| Crystal | Space group | Case | Theory | Result |
|---|---|---|---|---|
| CaNbNO2 | P4mm | - | LDA | cell volume per atom 13.0 A^3/atom |
| CaAgPtGe2 | I-4m2 | - | PBEsol | wavenumber of the lowest-lying optical phonon at the Brillouin zone centre (negative if imaginary) 41.77 cm^-1; phonon-limited in-plane resistivity ρab at 300 K 36.26 micro-ohm cm; ρph(300 K) along c 21.78 micro-ohm cm; λe-ph 0.739; mean free path le of conduction electrons at 300 K 4.684 nm |
| V2Mo | C2/m | - | r2SCAN | interband part of Im ε(ω) at a photon energy of 0.5 eV 77; interband part of Im ε(ω) at a photon energy of 0.75 eV 40; interband part of Im ε(ω) at a photon energy of 1 eV 30; interband part of Im ε(ω) at a photon energy of 1.25 eV 29; interband part of Im ε(ω) at a photon energy of 1.5 eV 29; interband part of Im ε(ω) at a photon energy of 2 eV 28 |
| SrCaSi (001) (Pnma)/HfO2 (010) (Pbca) stack | - | - | r2SCAN+rVV10 | ideal work of separation 1.38 J/m^2; minimum distance across the interface d_min 2.25 angstrom; potential step due to the interface dipole -1.71 eV |
| Al (100) (Fm-3m)/CsF (100) (Fm-3m) stack | - | - | r2SCAN+rVV10 | minimum distance across the interface d_min 1.76 angstrom; potential step due to the interface dipole 2.29 eV |
| WIr2Co | Ama2 | - | rMS-RPBEl | mean density of states in a window of roughly ±0.2 eV centred on EF 0.716 states/eV per atom |
| Ba2SrAlO | P4/mmm | - | MACE-MPA-0 (machine-learned potential) | wavenumber of the lowest-lying optical phonon at the Brillouin zone centre (negative if imaginary) 50.48 cm^-1 |
| zinc-blende GaAs | F-43m | Be on Ga's site next to Si on As's site | HSE06 | net magnetic moment of the defect with charge 0 0 μ_B; net magnetic moment of the defect with charge -1 1 μ_B; net magnetic moment of the defect with charge -2 0 μ_B |